1. monoclinic RuCoS4 (space group P21/c): hybrid DFT (HSE06) theoretical energy band gap 0.00 eV